When O₄SnZr in I-4m2 (+0.8% biaxial strain in the (001) plane) is calculated with rigid-ion Morse (force field), the lowest optical phonon at the zone centre (negative if imaginary) is 181.4 cm⁻¹.

We ran PET-OMat-S (machine-learned potential) on BaAsH in P21/m and found that its lowest optical phonon at the zone centre (negative if imaginary) is 44.13 cm⁻¹.

When GeNiPtSi in Pmm2 (at 5 GPa) is calculated with HSE06 hybrid DFT, the lowest optical phonon at the zone centre (negative if imaginary) is 135.0 cm⁻¹.

When ordered Cd₀.₅Zn₀.₅Te in Pmc2₁ is calculated with r2SCAN meta-GGA, the lowest optical phonon at the zone centre (negative if imaginary) is 31.28 cm⁻¹, the mean electronic relative permittivity is 7.524 and the long-wavelength refractive index (mean over directions) is 2.743.

We ran SevenNet-l3i5 (machine-learned potential) on RbCrS2 in R3m (+2% biaxial strain in the (10-10) plane) and found that its lowest optical phonon at the zone centre (negative if imaginary) is 67.29 cm⁻¹.

We ran r2SCAN meta-GGA on CuGa₂Rh₃ in P-3m1 and found that its lowest optical phonon at the zone centre (negative if imaginary) is 133.8 cm⁻¹.

We ran DFT (PBEsol) on BaBi₂Mn₂ in I4/mmm and found that its lowest optical phonon at the zone centre (negative if imaginary) is 45.40 cm⁻¹.

We ran r2SCAN meta-GGA on As₂NiSrTi in I-4m2 and found that its lowest optical phonon at the zone centre (negative if imaginary) is 85.78 cm⁻¹.

When As₂BiY₃ in P-3m1 (-1.6% biaxial strain in the (0001) plane) is calculated with PET-OMat-S (machine-learned potential), the lowest optical phonon at the zone centre (negative if imaginary) is 77.15 cm⁻¹.

We ran r2SCAN+D3(BJ) on GaTe in R-3m (+0.75% uniaxial strain along [11-20]) and found that its lowest optical phonon at the zone centre (negative if imaginary) is 48.49 cm⁻¹.

When NaLiTa2S4 in P-3m1 (-1.5% biaxial strain in the (0001) plane) is calculated with PET-OMAD-S (machine-learned potential), the lowest optical phonon at the zone centre (negative if imaginary) is 43.74 cm⁻¹.

We ran PET-MAD-S 1.6+D3(BJ) (machine-learned potential) on ordered RbAl₀.₂₅Ga₀.₇₅Si₀.₅Ge₀.₅ in Imm2 (+1.6% uniaxial strain along [001]) and found that its lowest optical phonon at the zone centre (negative if imaginary) is 48.55 cm⁻¹.

When ordered CaS₀.₅Se₀.₅ in P4/mmm is calculated with r2SCAN meta-GGA, the lowest optical phonon at the zone centre (negative if imaginary) is 102.7 cm⁻¹, the mean electronic relative permittivity is 4.832, the mean lattice thermal conductivity at 300 K is 13.01 W/(m K), the lattice thermal conductivity across the c axis at 300 K is 13.70 W/(m K), the lattice thermal conductivity along the c axis at 300 K is 11.61 W/(m K) and the mean lattice thermal conductivity at 300 K with a single isotope of each element is 13.74 W/(m K).

We ran DFT (PBEsol) on Au3Ag in Pmm2 (at 1.5 GPa) and found that its lowest optical phonon at the zone centre (negative if imaginary) is 48.74 cm⁻¹.

When AlMnOs in P4/nmm (+2% uniaxial strain along [100], other dimensions held) is calculated with r2SCAN meta-GGA, the lowest optical phonon at the zone centre (negative if imaginary) is 125.8 cm⁻¹.

When Be₄OSe₃ in P-43m (on the lattice of Be4S3O) is calculated with r2SCAN meta-GGA, the lowest optical phonon at the zone centre (negative if imaginary) is 153.2 cm⁻¹, the mean electronic relative permittivity is 5.814, the long-wavelength refractive index (mean over directions) is 2.411 and the birefringence (extraordinary less ordinary index) is 0.000.

We ran MACE-MPA-0 (machine-learned potential) on PdPtIn2 in Fm-3m (on the lattice of PdNiIn2) and found that its lowest optical phonon at the zone centre (negative if imaginary) is 95.91 cm⁻¹.

When Cl₄Fr₂Ge in I4/mmm is calculated with BLYP+SOC, the lowest optical phonon at the zone centre (negative if imaginary) is -140.4 cm⁻¹.

We ran r2SCAN meta-GGA on ordered Sn₁.₅Ge₁.₅Pb₂ in R3m and found that its lowest optical phonon at the zone centre (negative if imaginary) is 17.31 cm⁻¹.

When Au₂GaMn in Fm-3m (-1.2% uniaxial strain along [110]) is calculated with MACE-MPA-0 (machine-learned potential), the lowest optical phonon at the zone centre (negative if imaginary) is 71.42 cm⁻¹.

When Nb3Fe in Fm-3m is calculated with DFT (PBEsol), the lowest optical phonon at the zone centre (negative if imaginary) is 213.5 cm⁻¹.

When ordered Cd₀.₂₅Zn₀.₇₅Se in P-4m2 (-1.5% biaxial strain in the (110) plane) is calculated with DFT (PBEsol), the lowest optical phonon at the zone centre (negative if imaginary) is 42.25 cm⁻¹.

We ran r2SCAN+D3(BJ) on In4TeSeS2 in R3m and found that its lowest optical phonon at the zone centre (negative if imaginary) is 17.89 cm⁻¹.

When ordered Al₀.₅In₀.₅P₀.₂₅As₀.₂₅Sb₀.₅ in Cm (-1.5% uniaxial strain along [100], other dimensions held) is calculated with MACE-MPA-0 (machine-learned potential), the lowest optical phonon at the zone centre (negative if imaginary) is 40.26 cm⁻¹.

When Co₄HfNbSi₄ in Cmmm is calculated with HSE06 hybrid DFT, the lowest optical phonon at the zone centre (negative if imaginary) is 124.2 cm⁻¹.

When ZnIn2S2Se2 in P1 (at 2 GPa) is calculated with DFT (PBEsol), the lowest optical phonon at the zone centre (negative if imaginary) is 70.88 cm⁻¹.

We ran DFT (PBEsol) on Cs₂PdSe₂ in Immm and found that its lowest optical phonon at the zone centre (negative if imaginary) is 43.17 cm⁻¹.

We ran DFT (PBEsol) on InGaAsBi in P-4m2 (on the lattice of InGaAsSb) and found that its lowest optical phonon at the zone centre (negative if imaginary) is 14.05 cm⁻¹.

When AsBrPo in P3m1 is calculated with vdW-DF-cx, the lowest optical phonon at the zone centre (negative if imaginary) is 78.25 cm⁻¹.

When BrClH₂Na₄O₂ in Pm is calculated with r2SCAN meta-GGA, the lowest optical phonon at the zone centre (negative if imaginary) is 64.95 cm⁻¹, the mean electronic relative permittivity is 2.450 and the long-wavelength refractive index (mean over directions) is 1.565.

We ran HSE06 hybrid DFT on O₂Sc₃Se in Immm and found that its lowest optical phonon at the zone centre (negative if imaginary) is -150.2 cm⁻¹.

We ran DFT (PBEsol) on CdIn₂Te₄ in I4/m and found that its lowest optical phonon at the zone centre (negative if imaginary) is 38.73 cm⁻¹.